Calculated properties

Rb₂Cu₃CrF₁₂ (rubidium copper chromium fluoride) (space group C2/m, monoclinic) / r2SCAN+U / total magnetic moment per formula unit 3.00 μB
Fe₂SiO₃Se (space group I4/mmm, tetragonal) / r2SCAN+rVV10 / magnetic moment per formula unit 0.00 μB
IrRbAsO₆ (space group P312, trigonal) / HSE06 hybrid DFT (remark: another spin order may be lower) / total magnetic moment per formula unit 3.00 μB
K₂Ni₃O₄ (potassium nickel oxide) (space group R3̄m, rhombohedral) / r2SCAN meta-GGA / net magnetic moment per f.u. 0.00 μB